With LAK, we obtain for Li7P5 [No. 121] a cell volume (24 atoms) of 390.0 Å³ and a volume per atom of 16.25 Å³.
With r²SCAN+D4, we obtain for Al2GeS2 [No. 164] a unit cell volume (Z = 2) of 221.1 Å³.
With PET-OMat-S (machine-learned potential), we obtain for In2B4N3P3 [No. 8] a unit cell volume of 288.2 Å³ and a number of atoms in the cell of 24.
Calculations on ordered AgBTe0.5Se1.5 [No. 1] with PBEsol yield a volume of the unit cell (16 atoms) of 313.7 Å³.
Calculations on Y3SbSe2 [No. 71] with HSE06 yield a unit cell volume (12 atoms) of 307.9 Å³ and a volume per atom of 25.66 Å³.
Calculations on FePd2Zn [No. 123] with PBEsol yield a volume of the unit cell (4 atoms) of 53.91 Å³.
With PBE, we obtain for WTi3Si4 [No. 6] a unit cell volume (8 atoms) of 117.5 Å³.
With PBEsol, we obtain for MgAl [No. 63] a volume of the unit cell of 154.2 Å³, a number of formula units Z of 4 and a volume per atom of 19.27 Å³.
Calculations on Na2AlH5 [No. 123] with SevenNet-0 (machine-learned potential) yield a cell volume V (Z = 1) of 95.88 Å³.
With r²SCAN+rVV10, we obtain for Sr5AuAs2O [Cmc21] a unit cell volume (36 atoms) of 985.3 Å³.
Calculations on Bi5SbSe6 [No. 156] with GFN1-xTB (tight binding) yield a volume of the unit cell of 312.5 Å³ and a number of atoms in the cell of 12.
Calculations on V8Mo4Cr [C2/m] with SevenNet-l3i5 (machine-learned potential) yield a volume of the conventional unit cell (Z = 2) of 362.1 Å³.
Calculations on KLuO2 [R-3m] with r²SCAN+rVV10 yield a cell volume V (hexagonal axes) of 181.0 Å³ and a number of atoms in the cell of 12.
With r²SCAN+D3(BJ), we obtain for baddeleyite-type TiO2 [No. 14] a unit-cell volume of 114.8 Å³ and a number of atoms in the cell of 12.
Calculations on B4C3 [No. 166] with PBEsol yield a volume of the unit cell (hexagonal axes, 21 atoms) of 131.8 Å³ and a volume per atom of 6.274 Å³.
With r2SCAN, we obtain for Ti2CN [P-3m1] a volume of the unit cell (12 atoms) of 117.7 Å³ and a volume per atom of 9.807 Å³.
Calculations on Ba2V3F12 [No. 2] with r²SCAN+U yield a conventional cell volume of 233.9 Å³, a number of formula units Z of 1 and a volume per atom of 13.76 Å³.
Calculations on NpPdPb [No. 194] with PBE yield a cell volume V (Z = 2) of 132.1 Å³.
Calculations on NbSi4C5 [No. 160] with MACE-MPA-0 (machine-learned potential) yield a unit cell volume (hexagonal axes) of 340.0 Å³ and a number of formula units Z of 3.
With r2SCAN, we obtain for LiIn2 [No. 194] a unit cell volume (Z = 2) of 144.7 Å³.
With HSE06, we obtain for K2RbAsF6 [No. 225] a unit cell volume of 808.0 Å³ and a number of formula units Z of 4.
With BLYP, we obtain for RuCoNi2Si8 [No. 123] a unit cell volume (Z = 1) of 176.0 Å³ and a volume per atom of 14.67 Å³.
With vdW-DF3-opt2, we obtain for PbAc2I2 [R-3m] a unit-cell volume (hexagonal axes, Z = 3) of 653.2 Å³.
With SOGGA, we obtain for MgTiF6 [Fm-3m] a cell volume V (Z = 4) of 455.2 Å³ and a volume per atom of 14.22 Å³.
Calculations on AgGaGeSe4 [No. 82] with LDA yield a cell volume of 327.4 Å³ and a number of formula units Z of 2.
With LDA, we obtain for Ga5InAsSb5 [No. 25] a volume of the conventional unit cell of 333.4 Å³, a number of atoms in the cell of 12 and a volume per atom of 27.79 Å³.
With PET-OMAD-S (machine-learned potential), we obtain for InGaBi2 [No. 115] a unit cell volume of 138.9 Å³ and a number of formula units Z of 1.
Calculations on BaSbO3 [C2/m] with MACE-MPA-0 (machine-learned potential) yield a volume of the unit cell of 319.2 Å³ and a number of formula units Z of 4.
With BEEF-vdW, we obtain for TaNb3Se3S3 [No. 6] a volume of the unit cell of 196.4 Å³, a number of formula units Z of 1 and a volume per atom of 19.64 Å³.
Calculations on ZnSiO3 [No. 44] with r2SCAN yield a unit cell volume (20 atoms) of 174.1 Å³.
Calculations on GaAlN2 [No. 156] with LDA yield a unit-cell volume of 43.60 Å³ and a number of formula units Z of 1.
With PW91, we obtain for LaHfCoAu [No. 38] a cell volume V of 169.9 Å³, a number of formula units Z of 2 and a volume per atom of 21.23 Å³.